Simulation summary

tetragonal CaNi12 (I4/mmm); r2SCAN meta-GGA; (ρλ)_max (worst transport axis) 11.4 ×10⁻¹⁶ Ω m²; degree of transport spin polarisation 64 %
rhombohedral Ni5O24P6Te (R3); r2SCAN+U; in-plane electron effective mass m*ab 3.4 mₑ
θ-CuGa2 (P4/mmm); r2SCAN meta-GGA; PDOS(EF) of copper 3d orbitals per eV per atom of Cu 0.085; PDOS(EF) of gallium 4s orbitals per eV per atom of Ga 0.060; PDOS(EF) of gallium 4p orbitals per eV per atom of Ga 0.22
Pd6InSb (P4/mmm); PET-OMAD-S (machine-learned potential); elastic stiffness constant C44 71.91 GPa; VRH Poisson's ratio 0.339; longitudinal sound speed in the polycrystalline material 4.608 km s⁻¹; transverse acoustic velocity vT in polycrystalline form 2.277 km s⁻¹; Debye temperature from elastic constants 304.0 K
TbH3 (P-3c1), electrons; r2SCAN+SOC (remark: The undoped crystal's own electrons and holes change the coefficient by 10 μV/K or more up to 10¹⁹ per cm³ at 300 K, up to 10¹⁹ at 600 K and up to 10²⁰ at 900 K, and the second set's often at heavier doping and lower temperature too. Those values, of which some even have their sign reversed, hang on the gap, and on giving electrons and holes the same relaxation time. r2SCAN can close a real gap. In the DFT code and without spin-orbit coupling, HSE06 gives these bands a gap of 0.27 eV); Seebeck coefficient S at T = 900 K and doping concentration 1e+18 cm⁻³ 12 μV/K; Seebeck coefficient S at T = 900 K and doping concentration 1e+19 cm⁻³ -17 μV/K; Seebeck coefficient S at T = 900 K and doping concentration 1e+20 cm⁻³ -124 μV/K
orthorhombic calcium selenogallate (Cccm); r2SCAN+rVV10; principal component of the electric field gradient at the calcium site 0.95 ×10²¹ V/m²; asymmetry parameter η of the Ca EFG tensor 0.89; abs(CQ) for Ca 0.936 MHz; highest ν_NQR(Ca) 0.183 MHz; principal component of the electric field gradient at the gallium site -2.42 ×10²¹ V/m²; asymmetry parameter η of the Ga EFG tensor 0.59
TaCoRhIr (Pmmm); r2SCAN meta-GGA; N(EF) with SOC 0.46 per eV per atom; cohesive energy per atom with spin-orbit coupling (SOC) 6.46 eV/atom
monoclinic Ca4O9Ta2 (P2_1/c), point defect F_O, 4e (0.2, 0.7, 0.63), under optimal growth conditions for forming this defect; r2SCAN with HSE06 band edges (remark: further charges may be stable); formation energy (EF = Eg/2) -0.81 eV
monoclinic Cl4ORuTl (C2/m); r2SCAN meta-GGA (remark: The state that began with all its spins parallel has lost its moments, and lies 44 meV per spin above this order in r2SCAN+rVV10, which is far less than parallel spins do in the model. So its spins don't follow the model, and none of these values can be relied on); paramagnetic Curie–Weiss temperature -863 K
2H ε-gallium selenide, point defect Va_Ga, 2g site at (0, 0, 0.08); r2SCAN+rVV10 with HSE06 band edges (remark: further charges may be stable); acceptor ionization energy (0/−) 0.06 eV; (0/−) charge transition level below the CBM 1.78 eV; (−/2−) charge transition level above the VBM 1.60 eV; (−/2−) charge transition level below the CBM 0.24 eV; (2−/3−) charge transition level above the VBM 1.67 eV; (2−/3−) charge transition level below the CBM 0.17 eV
tetragonal Cl4I2MnRb2 (I4/mmm); r2SCAN+U+rVV10; in-plane electron effective mass m*ab 1.5 mₑ; me* along c 0.16 mₑ
monoclinic AgCl6CuMn (C2/c); r2SCAN+U; Cu–Cl nearest-neighbor distance 2.29 Å; Mn–Cl nearest-neighbor distance 2.33 Å; Ag–Cl nearest-neighbor distance 2.58 Å